cubic BaVO₃(111) surface, terminated by half a plane of V, with BaO₃ beneath by r2SCAN -> vacuum work function 2.47 eV